DFT results

r2SCAN+rVV10 gives olivine-type lithium zinc iodide a unit cell volume (28 atoms) of 868.6 Å³.
SevenNet-0 (machine-learned potential) gives Pt4Zn3Al in Fmmm a unit cell volume of 472.8 Å³ and a number of formula units Z of 4.
r2SCAN predicts that Zr3C in P63/mmc has a unit cell volume of 150.6 Å³, a number of atoms in the cell of 8 and a volume per atom of 18.83 Å³.
r2SCAN gives NbCoNiZn in F-43m a unit cell volume of 208.5 Å³, a number of formula units Z of 4 and a volume per atom of 13.03 Å³.
SCAN gives InGa2AlSb4 in Pmm2 a unit cell volume of 242.0 Å³ and a number of formula units Z of 1.
r2SCAN predicts that CaCu4Ge2 in I4/mcm has a unit cell volume (28 atoms) of 432.6 Å³.
r2SCAN predicts that Na3HgF7 in Cm has a unit cell volume (Z = 2) of 307.6 Å³ and a volume per atom of 13.98 Å³.
HSE06 gives PbClBr in Pnma a unit cell volume (12 atoms) of 346.6 Å³ and a volume per atom of 28.89 Å³.
r2SCAN+SOC predicts that LiCu2VSe4 in P-42m has a unit cell volume of 190.6 Å³, a number of atoms in the cell of 8 and a volume per atom of 23.83 Å³.
PBE predicts that ScZr2V in Pmm2 has a unit cell volume (4 atoms) of 84.70 Å³.
PBE predicts that Ba2HfZrO6 in P4/mmm has a unit cell volume of 150.1 Å³ and a number of formula units Z of 1.
r2SCAN+rVV10 predicts that CaGeP2S6 in P21 has a unit cell volume (Z = 2) of 435.4 Å³.
SevenNet-0 (machine-learned potential) gives Sc2InF7 in Cmmm a unit cell volume (Z = 2) of 299.8 Å³.
SOGGA gives Ta2AlW6Ti3 in Imm2 a unit cell volume (24 atoms) of 381.4 Å³.
r2SCAN+rVV10 gives La2OSe2 in Cmc21 a unit cell volume (Z = 4) of 500.2 Å³ and a volume per atom of 25.01 Å³.
r2SCAN+rVV10 predicts that BaLaSe2 in R-3m has a unit cell volume (hexagonal axes) of 377.2 Å³ and a number of atoms in the cell of 12.
r2SCAN+SOC predicts that Sn3Te2Se in R32 has a unit cell volume (hexagonal axes, 18 atoms) of 551.2 Å³ and a volume per atom of 30.62 Å³.
r2SCAN predicts that Ti4MoWAl6 in C2/m has a unit cell volume (24 atoms) of 374.6 Å³.
AM05 predicts that InRuNi2C in P4/mmm has a unit cell volume (Z = 1) of 59.87 Å³.
TPSS gives La2SbP in P4/mmm a unit cell volume (4 atoms) of 125.5 Å³ and a volume per atom of 31.37 Å³.
r2SCAN predicts that RhPtCo3Al10 in Pm has a unit cell volume of 234.3 Å³, a number of formula units Z of 1 and a volume per atom of 15.62 Å³.
PBEsol predicts that CoCuAs in F-43m has a unit cell volume (Z = 4) of 162.8 Å³.
r2SCAN+D3 gives KAg2SbS4 in I-42m a unit cell volume of 393.0 Å³ and a number of atoms in the cell of 16.
HSE06+D3 gives KZnHF2 in P4/mmm a unit cell volume of 61.80 Å³ and a number of atoms in the cell of 5.